DyBe13 [#226] / r2SCAN / elastic constant (C11) 308 GPa / elastic constant (C12) 17.7 GPa / elastic constant (C44) 125 GPa
SrMgZn4 [F-43m] / r2SCAN (remark: elastically unstable) / elastic constant (C11) 46.2 GPa / elastic constant (C12) 55.3 GPa / elastic constant (C44) 29.3 GPa